Calculated properties

According to r²SCAN, Rb<sub>3</sub>SrMg<sub>2</sub>F<sub>9</sub> (P-3m1) has a ΔE<sub>f</sub> of -3.57 eV per atom.
At the r²SCAN+U level, Ca<sub>2</sub>MnSbO<sub>6</sub> (P2<sub>1</sub>/m) shows an RMS atomic displacement (Ca, a axis, 298 K) of 0.088 Å, a b-axis RMS displacement of Ca at 298 K of 0.083 Å, a root-mean-square displacement of calcium along the c axis at 298 K of 0.080 Å, an RMS atomic displacement (Mn, a axis, 298 K) of 0.071 Å, a b-axis RMS displacement of Mn at 298 K of 0.058 Å and a root-mean-square displacement of manganese along the c axis at 298 K of 0.065 Å.